| formula | space group | method | result |
|---|---|---|---|
| strontium scandium zirconium arsenide Sr₂ScZrAs₄ | P2/m, No. 10 | r²SCAN+rVV10 | energy above hull (E_hull) 60 meV per atom; cohesive energy 4.65 eV atom⁻¹; electronic density of states at the Fermi level N(E_F) 0.32 per eV per atom; γ_band 6.08 mJ/(mol K²); crystallographic density D_x 5.09 g/cm³ |
| intermetallic La₂Ag₃ZnIn₄ | P-4m2, No. 115 | DFT (r2SCAN) | energy above hull (E_hull) 25 meV per atom; cohesive energy 3.17 eV atom⁻¹; electronic density of states at the Fermi level N(E_F) 0.50 per eV per atom; γ_band 11.8 mJ/(mol K²); crystallographic density D_x 7.74 g/cm³ |
| scandium iridium aluminum boride Sc₂Ir₅AlB₂ | P4/mbm, No. 127 | DFT (r2SCAN) | energy above hull (E_hull) 0.0 meV per atom; cohesive energy 6.97 eV atom⁻¹; electronic density of states at the Fermi level N(E_F) 0.09 per eV per atom; γ_band 2.1 mJ/(mol K²); crystallographic density D_x 13.78 g/cm³; heat of formation with spin-orbit effects included -0.982 eV atom⁻¹ |
| intermetallic InSn₃ | Immm, No. 71 | DFT (r2SCAN) | energy above hull (E_hull) 89 meV per atom; cohesive energy 2.96 eV atom⁻¹; electronic density of states at the Fermi level N(E_F) 0.41 per eV per atom; γ_band 3.92 mJ/(mol K²); crystallographic density D_x 7.19 g/cm³; heat of formation with spin-orbit effects included 0.090 eV atom⁻¹ |
| intermetallic PtAu₃Bi₆ | P2₁/c, No. 14 | r²SCAN+rVV10 | energy above hull (E_hull) 59 meV per atom; cohesive energy 3.31 eV atom⁻¹; electronic density of states at the Fermi level N(E_F) 0.41 per eV per atom; γ_band 9.6 mJ/(mol K²); crystallographic density D_x 13.02 g/cm³; heat of formation with spin-orbit effects included 0.040 eV atom⁻¹ |
| intermetallic Ti₂TaRh₃ | P4/mmm, No. 123 | DFT (r2SCAN) | energy above hull (E_hull) 41 meV per atom; cohesive energy 6.30 eV atom⁻¹; electronic density of states at the Fermi level N(E_F) 1.01 per eV per atom; γ_band 14.28 mJ/(mol K²); crystallographic density D_x 10.81 g/cm³; heat of formation with spin-orbit effects included -0.694 eV atom⁻¹ |
| cesium thallium silver chloride CsTlAgCl₄ | Cmcm, No. 63 | r²SCAN+rVV10 | energy above hull (E_hull) 84 meV per atom; cohesive energy 2.95 eV atom⁻¹; electronic density of states at the Fermi level N(E_F) 0.38 per eV per atom; γ_band 6.30 mJ/(mol K²); crystallographic density D_x 4.71 g/cm³; heat of formation with spin-orbit effects included -1.271 eV atom⁻¹ |
| sodium strontium platinum boride NaSrPt₆B₂ | P6/mmm, No. 191 | DFT (r2SCAN) | energy above hull (E_hull) 19 meV per atom; cohesive energy 5.55 eV atom⁻¹; electronic density of states at the Fermi level N(E_F) 0.27 per eV per atom; γ_band 6.4 mJ/(mol K²); crystallographic density D_x 14.08 g/cm³; heat of formation with spin-orbit effects included -0.583 eV atom⁻¹ |
| intermetallic Sc₃MgGa₁₂ | P4/mmm, No. 123 | DFT (r2SCAN) | energy above hull (E_hull) 34 meV per atom; cohesive energy 3.37 eV atom⁻¹; electronic density of states at the Fermi level N(E_F) 0.43 per eV per atom; γ_band 16.0 mJ/(mol K²); crystallographic density D_x 6.05 g/cm³ |
| intermetallic SrAgZn₂In | Imm2, No. 44 | DFT (r2SCAN) | energy above hull (E_hull) 71 meV per atom; cohesive energy 2.28 eV atom⁻¹; electronic density of states at the Fermi level N(E_F) 0.49 per eV per atom; γ_band 5.70 mJ/(mol K²); crystallographic density D_x 6.46 g/cm³ |
| Ag₃GeTe₄ | I-42m, No. 121 | r²SCAN+rVV10 | energy above hull (E_hull) 26 meV per atom; cohesive energy 2.99 eV atom⁻¹; electronic density of states at the Fermi level N(E_F) 0.59 per eV per atom; γ_band 11.12 mJ/(mol K²); crystallographic density D_x 6.17 g/cm³; heat of formation with spin-orbit effects included -0.038 eV atom⁻¹ |
| intermetallic SrPdAuZn | R3m, No. 160 | DFT (r2SCAN) | energy above hull (E_hull) 83 meV per atom; cohesive energy 3.32 eV atom⁻¹; electronic density of states at the Fermi level N(E_F) 0.32 per eV per atom; γ_band 3.00 mJ/(mol K²); crystallographic density D_x 8.38 g/cm³; heat of formation with spin-orbit effects included -0.628 eV atom⁻¹ |
| TaCr4Ga | F-43m | DFT (r2SCAN) | energy above hull (E_hull) 279 meV per atom; cohesive energy 3.96 eV atom⁻¹; electronic density of states at the Fermi level N(E_F) 0.39 per eV per atom; γ_band 5.58 mJ/(mol K²); crystallographic density D_x 9.74 g/cm³; heat of formation with spin-orbit effects included 0.159 eV atom⁻¹ |
| intermetallic Y₃RhAg₂ | Cmmm, No. 65 | DFT (r2SCAN) | energy above hull (E_hull) 6 meV per atom; cohesive energy 4.43 eV atom⁻¹; electronic density of states at the Fermi level N(E_F) 0.64 per eV per atom; γ_band 9.06 mJ/(mol K²); crystallographic density D_x 7.20 g/cm³ |
| ytterbium platinum silicide YbPt₂Si₂ | I4/mmm, No. 139 | DFT (r2SCAN) | energy above hull (E_hull) 60 meV per atom; cohesive energy 5.57 eV atom⁻¹; electronic density of states at the Fermi level N(E_F) 0.79 per eV per atom; γ_band 9.25 mJ/(mol K²); crystallographic density D_x 12.04 g/cm³; heat of formation with spin-orbit effects included -1.014 eV atom⁻¹ |
| intermetallic La₂AuGa | P4/mmm, No. 123 | DFT (r2SCAN) | energy above hull (E_hull) 66 meV per atom; cohesive energy 4.26 eV atom⁻¹; electronic density of states at the Fermi level N(E_F) 0.79 per eV per atom; γ_band 7.40 mJ/(mol K²); crystallographic density D_x 8.42 g/cm³; heat of formation with spin-orbit effects included -0.734 eV atom⁻¹ |
| neodymium ytterbium sulfide NdYb₃S₆ | P2₁/m, No. 11 | r²SCAN+rVV10 | energy above hull (E_hull) 53 meV per atom; electronic density of states at the Fermi level N(E_F) 0.54 per eV per atom; γ_band 12.7 mJ/(mol K²); crystallographic density D_x 6.25 g/cm³; M_tot (excl. Nd 4f) 0.00 μB per formula unit |
| intermetallic V₃Ru₃Ir₂ | Pmmm, No. 47 | DFT (r2SCAN) | energy above hull (E_hull) 76 meV per atom; cohesive energy 6.22 eV atom⁻¹; electronic density of states at the Fermi level N(E_F) 0.89 per eV per atom; γ_band 16.72 mJ/(mol K²); crystallographic density D_x 12.8 g/cm³; heat of formation with spin-orbit effects included -0.333 eV atom⁻¹ |
| calcium cerium protactinium nitride Ca₄CePa₃N₈ | R-3m, No. 166 | DFT (r2SCAN) | energy above hull (E_hull) 60 meV per atom; cohesive energy 6.00 eV atom⁻¹; electronic density of states at the Fermi level N(E_F) 0.32 per eV per atom; γ_band 12.2 mJ/(mol K²); crystallographic density D_x 7.36 g/cm³; heat of formation with spin-orbit effects included -1.661 eV atom⁻¹ |
| WCoP | Pnma | DFT (r2SCAN) | energy above hull (E_hull) 7 meV per atom; cohesive energy 5.73 eV atom⁻¹; electronic density of states at the Fermi level N(E_F) 0.37 per eV per atom; γ_band 2.64 mJ/(mol K²); crystallographic density D_x 12.68 g/cm³; heat of formation with spin-orbit effects included -0.350 eV atom⁻¹ |
| CmCuZnAs₂ | P3m1, No. 156 | DFT (r2SCAN) | energy above hull (E_hull) 0.0 meV per atom; cohesive energy 3.73 eV atom⁻¹; electronic density of states at the Fermi level N(E_F) 0.04 per eV per atom; γ_band 0.11 ×10⁻⁴ k_B/K per atom; crystallographic density D_x 8.73 g/cm³; net magnetic moment 7 μB per formula unit |
| K8(BO2)(BO3)2 | C2/m | DFT (r2SCAN) | energy above hull (E_hull) 83 meV per atom; cohesive energy 4.52 eV atom⁻¹; electronic density of states at the Fermi level N(E_F) 0.07 per eV per atom; γ_band 3.0 mJ/(mol K²); crystallographic density D_x 2.18 g/cm³ |
| BaCaPt2Zn2 | P-3m1 | DFT (r2SCAN) | energy above hull (E_hull) 22 meV per atom; cohesive energy 3.85 eV atom⁻¹; electronic density of states at the Fermi level N(E_F) 0.35 per eV per atom; γ_band 4.92 mJ/(mol K²); crystallographic density D_x 8.36 g/cm³; heat of formation with spin-orbit effects included -0.743 eV atom⁻¹ |
| lanthanum iridium copper silicide La₃Ir₂Cu₂Si₄ | Immm, No. 71 | DFT (r2SCAN) | energy above hull (E_hull) 0.0 meV per atom; cohesive energy 5.66 eV atom⁻¹; electronic density of states at the Fermi level N(E_F) 0.55 per eV per atom; γ_band 14.3 mJ/(mol K²); crystallographic density D_x 8.09 g/cm³; heat of formation with spin-orbit effects included -0.877 eV atom⁻¹ |
| intermetallic YAu₂Al₃ | C2/m, No. 12 | DFT (r2SCAN) | energy above hull (E_hull) 22 meV per atom; cohesive energy 4.32 eV atom⁻¹; electronic density of states at the Fermi level N(E_F) 0.30 per eV per atom; γ_band 4.26 mJ/(mol K²); crystallographic density D_x 8.26 g/cm³; heat of formation with spin-orbit effects included -0.727 eV atom⁻¹ |
| intermetallic Co₃RhPt₁₂ | P4/mmm, No. 123 | DFT (r2SCAN) | energy above hull (E_hull) 5 meV per atom; cohesive energy 5.59 eV atom⁻¹; electronic density of states at the Fermi level N(E_F) 0.99 per eV per atom; γ_band 37.3 mJ/(mol K²); crystallographic density D_x 18.61 g/cm³; heat of formation with spin-orbit effects included -0.092 eV atom⁻¹ |
| Zr5Co2 | C2/c | DFT (r2SCAN) | energy above hull (E_hull) 54 meV per atom; cohesive energy 5.54 eV atom⁻¹; electronic density of states at the Fermi level N(E_F) 0.78 per eV per atom; γ_band 12.88 mJ/(mol K²); crystallographic density D_x 6.90 g/cm³ |
| calcium nickel carbide Ca₃Ni₇C₂ | R-3m, No. 166 | DFT (r2SCAN) | energy above hull (E_hull) 23 meV per atom; cohesive energy 4.65 eV atom⁻¹; electronic density of states at the Fermi level N(E_F) 0.31 per eV per atom; γ_band 8.8 mJ/(mol K²); crystallographic density D_x 5.89 g/cm³ |
| hafnium ruthenium germanide HfRuGe | P-62m, No. 189 | DFT (r2SCAN) | energy above hull (E_hull) 20 meV per atom; cohesive energy 6.31 eV atom⁻¹; electronic density of states at the Fermi level N(E_F) 0.36 per eV per atom; γ_band 2.52 mJ/(mol K²); crystallographic density D_x 12.04 g/cm³; heat of formation with spin-orbit effects included -0.796 eV atom⁻¹ |
| intermetallic VMnFe₂ | P4/mmm, No. 123 | DFT (r2SCAN) | energy above hull (E_hull) 107 meV per atom; cohesive energy 4.33 eV atom⁻¹; electronic density of states at the Fermi level N(E_F) 0.71 per eV per atom; γ_band 6.72 mJ/(mol K²); crystallographic density D_x 7.40 g/cm³ |
| yttrium copper platinum oxide YCu₃Pt₄O₁₂ | Im-3, No. 204 | r²SCAN+U | energy above hull (E_hull) 101 meV per atom; electronic density of states at the Fermi level N(E_F) 0.28 per eV per atom; γ_band 13.2 mJ/(mol K²); crystallographic density D_x 9.68 g/cm³; heat of formation with spin-orbit effects included -1.109 eV atom⁻¹ |
| intermetallic Sc₂ZrRu₃ | P4/mmm, No. 123 | DFT (r2SCAN) | energy above hull (E_hull) 6 meV per atom; cohesive energy 6.09 eV atom⁻¹; electronic density of states at the Fermi level N(E_F) 0.48 per eV per atom; γ_band 6.84 mJ/(mol K²); crystallographic density D_x 8.06 g/cm³ |